BaAs₂ in Pc, no. 7, conduction-band electrons by r2SCAN + SOC (remark: The undoped crystal's own electrons and holes change the coefficient by 10 μV/K or more up to 10¹⁸ per cm³ at 600 K and up to 10¹⁹ at 900 K, and the second set's often at heavier doping and lower temperature too. Those values hang on the gap, and on giving electrons and holes the same relaxation time. r2SCAN usually makes a gap too narrow. HSE06 gives these bands a gap of 0.82 eV) → thermopower S with 1e+18 carriers/cm³ at room temperature -457 uV/K, thermopower S with 1e+19 carriers/cm³ at room temperature -263 uV/K, thermopower S with 1e+20 carriers/cm³ at room temperature -97 uV/K, thermopower S with 1e+21 carriers/cm³ at room temperature -53 uV/K
BaPd(IO3)4 in P1 by r²SCAN → energy above the convex hull 0.0 meV/atom, atomization energy per atom 3.24 eV/atom, volumetric mass density 5.15 g/cm³, ΔHf (incl. SOC) -0.714 eV/atom
Ta₄Nb₃Ni₆ in R-3m, no. 166 by r²SCAN → interband ε2 at 0.5 eV 128, interband ε2 at 0.75 eV 97, interband ε2 at 1 eV 60, interband ε2 at 1.25 eV 44, interband ε2 at 1.5 eV 34, interband ε2 at 2 eV 23
Mg₂AuZn in P2₁/m, no. 11 by r²SCAN → mean net atomic charge of Mg from Bader analysis 1.54 e, mean net atomic charge of Au from Bader analysis -2.27 e, mean net atomic charge of Zn from Bader analysis -0.81 e
BeMn₂O₃ in Imm2, no. 44 by PET-OMat-S (machine-learned potential) (remark: not the ground state) → volume 11.4 A^3/atom
NbWMn₄ in F-43m, no. 216 by r²SCAN → volume 14.1 A^3/atom
Y₂O₂(O₂) in C2/m, no. 12 by r²SCAN → elastic shear modulus 48.8 GPa, Young's modulus 132 GPa, Poisson's ratio (μ) 0.35, volumetric mass density 5.20 g/cm³, bulk modulus under hydrostatic loading 142 GPa, universal anisotropy 6.6
Cu₅Zn₄Al in R-3m, no. 166 by r²SCAN → electrical resistivity at 300 K 4.4 uOhm cm
Mg₂Co₅GeB₂ in P4/mbm, no. 127 by r²SCAN → mean net atomic charge of Mg from Bader analysis 1.62 e, mean net atomic charge of Co from Bader analysis -0.40 e, mean net atomic charge of Ge from Bader analysis -0.17 e, mean net atomic charge of B from Bader analysis -0.53 e
InCr₂BS₆ in Pnma, no. 62 by r2SCAN+rVV10 → formation energy from the elements -0.82 eV/atom
Nb₂O₅ in Pnma, no. 62 by HSE → theoretical energy band gap 4.34 eV [measured: Nb2O5 (amorphous): band gap = 3.4 eV]
BaSrMgSbAs in Cmc2₁, no. 36 by r2SCAN+rVV10 (remark: without LO-TO splitting) → highest phonon wavenumber at q = 0 (without LO–TO splitting) 250 cm-1
LiSr2PtN2 in Pmmm by r²SCAN → CIE 1976 lightness 62, color coordinate a* 8, CIELAB yellow-blue coordinate b* 3, C*ab 8
MgRuRhSb in F-43m, no. 216 by r²SCAN → ħω_p 3.48 eV, Fermi velocity vF (rms) 4.09 ×10⁵ m/s, product of resistivity and mean free path 21.9 ×10⁻¹⁶ Ω m²
CdS in R3m, no. 160, conduction-band electrons by r2SCAN + SOC → thermopower S with 1e+18 carriers/cm³ at room temperature -262 uV/K, thermopower S with 1e+19 carriers/cm³ at room temperature -99 uV/K, thermopower S with 1e+20 carriers/cm³ at room temperature -26 uV/K
Nb4Co3Ir in I4/mmm, -4.5% uniaxial strain along [110], other dimensions held by PET-MAD-S 1.6 (machine-learned potential) → strain energy 21.91 meV/atom, stress along the uniaxial loading direction (positive for tension) -11.21 GPa